Simulation summary

Calculations on the interface between Os(0001) and InTaO₄(010) with r²SCAN+rVV10 yield a spacing of 1.99 Å. Calculations on Fm-3m Fe3Al(111) on Cmcm YGe3(001) with r²SCAN+rVV10 yield a work of separation of 3.20 J/m², a shortest distance across of 2.39 Å and a contact potential of -0.31 eV. With BEEF-vdW, we obtain for Si-site In (In_Si) in Fe₂GaSi [P4/mmm, tetragonal] (1 in 8) (remark: doubtful) a net spin moment of the cell of 3.461 μB. Calculations on TiSn3S3Se5 [P3m1] (+1.6% uniaxial strain along [1-100], other dimensions held) with rVV10 yield a lowest optical phonon at the zone centre (negative if imaginary) of -53.78 cm⁻¹. Calculations on norsethite barium magnesium carbonate [R-3c, rhombohedral] with DFT (r2SCAN) yield a nearest neighbours (C–O) of 1.28 Å, a nearest neighbours (Mg–O) of 2.06 Å and a nearest neighbours (Ba–O) of 2.79 Å. With DFT (r2SCAN), we obtain for SrPdF₅ [C2/c, monoclinic] a vibrational free energy (50 K) of 45 meV/atom, a vibrational free energy (100 K) of 41 meV/atom, a vibrational free energy (200 K) of 25 meV/atom, a vibrational free energy (298 K) of 0.0 meV/atom, a vibrational free energy (600 K) of -118 meV/atom and a vibrational free energy (1000 K) of -333 meV/atom. With DFT (r2SCAN), we obtain for a dilute solid solution of antimony in YNi₁₂B₆ [R-3m, rhombohedral] (remark: it replaces Y; with a chemical potential of -2.38 eV for the replaced atom) a heat of solution from its element of 1.86 eV. With Boltzmann equation in r²SCAN+rVV10, we obtain for ScInSe3 [Cmc21] a share of the lattice thermal conductivity that is tunnelling between modes at 300 K by the Boltzmann equation in r2SCAN of 2.56 %, a ratio of the best direction's lattice thermal conductivity to the worst's at 300 K by the Boltzmann equation in r2SCAN of 6.58, a lattice thermal conductivity in its worst direction at 300 K by the Boltzmann equation in r2SCAN of 0.94 W/(m K), a mean width of the phonons, as a share of their frequency, at 300 K by the Boltzmann equation in r2SCAN of 1.64 % and a mean lattice thermal conductivity at 300 K by the Boltzmann equation in r2SCAN of 3.93 W/(m K).